First-principles data

Task: estimate the HSE06 result for the (11̄1) face of Ag₂BaGeS₃Se (P1) (top layer SeS, then BaAg₂Ge, from the bulk band edges).
Answer: surface electron affinity 3.6 eV

Task: estimate the HSE06 result for the (0001) face of Nb₃S₆Y (P6₃/mcm) (top layer half a layer of Y, then 3 S, from the bulk band edges).
Answer: surface electron affinity 1.5 eV

Q: What does HSE06 give for the (100) surface of NaBa2ReO6 (Fm-3m) (ending in O over 2 Ba, from the bulk band edges)?
A: The surface electron affinity is 2.4 eV.

Q: What does HISS+SOC give for the (112̄0) face of Hg₃MgS₃Se (R3m) (4.2 Å slab)?
A: The surface electron affinity is 3.7 eV.

Task: estimate the r2SCAN+rVV10 result for the (010) surface of ZnBi2O4 (C2/m) (8.5 Å film).
Answer: surface electron affinity 3.0 eV

Q: What does r2SCAN+rVV10 give for the (100) surface of CH3CoNa3O7P2 (P21/m) (ending in O (out of PO) over 2 H, C, P (out of PO) and Na, from the bulk band edges)?
A: The surface electron affinity is 2.9 eV.

Q: What does MGGAC give for the (100) face of AuS₂Sb (P1̄) (10.7 Å slab)?
A: The surface electron affinity is 4.2 eV.

Q: What does r2SCAN give for the (001) surface of Dy2Cu(SO4)2(TeO3)2 (P-1) (ending in Dy over O, from the bulk band edges) (remark: 4f levels left out)?
A: The surface electron affinity is 5.0 eV.

Q: What does HSE06 give for the (10-10) surface of Sr3Ga3SbSi2O14 (P321) (ending in O over Sr, from the bulk band edges)?
A: The surface electron affinity is 2.8 eV.

Q: What does HSE06 give for the (110) face of CuLa₄LiO₈ (Cmmm) (top layer half a layer of Li, then La, from the bulk band edges)?
A: The surface electron affinity is 1.7 eV.

Task: estimate the HSE06 result for the (001) face of CaFe2O4-type BaGd₂O₄ (top layer O, then O and Ba, from the bulk band edges).
Answer: surface electron affinity 1.0 eV

Q: What does HSE06 give for the (010) face of C₁₂H₈AgN₂O₄ (P2₁/c) (top layer H (out of CH), then N, half a layer of C, O (out of CO), H, half a layer of C, C (out of CO), half a layer of C, C, C (out of CH) and H, from the bulk band edges)?
A: The surface electron affinity is 5.3 eV.

Task: estimate the HISS result for a two-dimensional (2D) nanosheet of GaGeSe (R3̄m) (number of layers: 2).
Answer: surface electron affinity 4.0 eV

Task: estimate the r2SCAN result for the (100) face of CuF₆Nb (Fm3̄m) (top layer F, then CuNbF₄, from the bulk band edges).
Answer: surface electron affinity 4.5 eV

Task: estimate the HSE06 result for the (110) face of AgAlMg₂Te₄ (I4̄2m) (top layer Te, then 2 Mg, from the bulk band edges).
Answer: surface electron affinity 3.4 eV

Q: What does HSE06+D3 give for a sheet of ZrS2Br2 (C2/m) (3 layers)?
A: The surface electron affinity is 4.3 eV.